Calculated properties

monoclinic SrHf(AsO4)2 (C2/m, No. 12) | r²SCAN | conventional cell volume (24 atoms): 356.4 Å³
monoclinic KMnO2 (C2/m, No. 12) | r²SCAN+U+rVV10 | conventional cell volume (Z = 2): 102.5 Å³
tetragonal Ag2Cu2TiS4 (I-42m, No. 121) | r²SCAN+rVV10 | conventional cell volume: 351.2 Å³ | number of atoms in the cell: 18 | volume per atom: 19.51 Å³
tetragonal SnPbTe2 (P4/nmm, No. 129) | r²SCAN | conventional cell volume (8 atoms): 268.1 Å³ | volume per atom: 33.51 Å³
monoclinic SrY2Te4 (P2/m, No. 10) | r²SCAN+rVV10 | conventional cell volume: 255.4 Å³ | number of atoms in the cell: 7
hexagonal EuCu (P63/mmc, No. 194) | r²SCAN | conventional cell volume: 216.0 Å³ | number of atoms in the cell: 8
monoclinic Ag5NiSn2 (Pm, No. 6) | PET-OMat-S (machine-learned potential) | conventional cell volume (Z = 1): 146.3 Å³ | volume per atom: 18.29 Å³
trigonal Pt2Pd3Ge2V3 (P3m1, No. 156) | GGA-PBEsol | conventional cell volume (Z = 1): 166.2 Å³ | volume per atom: 16.62 Å³